Calculated properties

Ca2LaAlO in P4/mmm by r²SCAN => avg. Bader vol. (Ca) 15.1 Å3, avg. Bader vol. (La) 25.9 Å3, avg. Bader vol. (Al) 47.0 Å3, avg. Bader vol. (O) 15.0 Å3
tin vanadium oxide (Sn$_5$V$_6$O$_{24}$) in R3 by r²SCAN => magnetic moment per atom 0.00 μ_B/atom